First-principles data

With DFT-r2SCAN, we obtain for SrTiTeO6 (P-31c, trigonal) a c_v at 298 K of 0.462 J/g·K.

With DFT-r2SCAN, we obtain for half-Heusler TiCoSb a c_v at 298 K of 0.299 J/g·K.